crystal, space group, method, calculated absolute deviation of the G0W0 bandgap with spin-orbit coupling from 0.8 eV [eV]
ZrOTe, "P4/nmm, tetragonal", derived from G₀W₀@r²SCAN (with r²SCAN's spin-orbit coupling added), 0.57